Simulation summary

Li2MgTiSe4 [I-4, tetragonal] by GGA-PBEsol → calculated band-gap energy 1.86 eV
MoZn7 [Fm-3m, cubic] by r²SCAN → √⟨u²⟩ per Cartesian component for Mo at 298 K 0.066 Å, √⟨u²⟩ per Cartesian component for Zn at 298 K 0.103 Å
NdOBr [P4/nmm, tetragonal], mobile holes (h⁺) by HSE → maximum PF/τ at 300 K 15 ×10¹⁰ W/(m K² s), maximum PF/τ at 600 K 37 ×10¹⁰ W/(m K² s), maximum PF/τ at 900 K 55 ×10¹⁰ W/(m K² s)
KTbTe4 [P4/nbm] by r2SCAN+rVV10 → enthalpy of formation -1.11 eV atom⁻¹